Calculated properties

orthorhombic Sc5Pd4Si6 (space group Immm, #71) was studied in r²SCAN, where its intraband plasma energy at the r2SCAN level equals 2.23 eV, its r2SCAN resistivity of a square wire of width 8 nm at 300 K equals 49.5 uOhm cm, its phonon contribution to the resistivity at 77 K (Ziman formula, r2SCAN meta-GGA) equals 6.06 uOhm cm, its Drude relaxation time at 300 K equals 18.58 fs, its temperature coefficient of the phonon-limited resistivity at 300 K in r2SCAN equals 0.389 % per K and its maximum-to-minimum directional resistivity ratio from the r²SCAN functional equals 3.25. cubic Sc4Rh7Ge6 (space group Im-3m, #229) was studied in r²SCAN, where its intraband plasma energy at the r2SCAN level equals 2.89 eV, its r2SCAN resistivity of a square wire of width 8 nm at 300 K equals 64.9 uOhm cm, its phonon contribution to the resistivity at 77 K (Ziman formula, r2SCAN meta-GGA) equals 5.95 uOhm cm, its r2SCAN Drude scattering time τ at 300 K equals 13.8 fs, its temperature coefficient of the phonon-limited resistivity at 300 K in r2SCAN equals 0.368 % per K and its maximum-to-minimum directional resistivity ratio from the r²SCAN functional equals 1.00.